| compound | space group | method | cell volume V [Å³] | number of atoms in the cell |
|---|---|---|---|---|
| Bi1 Nb1 O6 Sr2 | C2/m, #12 | DFT-PBEsol | 292.2 | 20 |
| Hf5 Mg2 O12 | P1, #1 | DFT-r2SCAN | 215.8 | 19 |